Simulation summary

r2SCAN+D3(BJ) gives monoclinic Hf2Nb2S7Te (Pm, no. 6) a mean distance from the Hf site to its 6 nearest neighbours of 2.575 Å.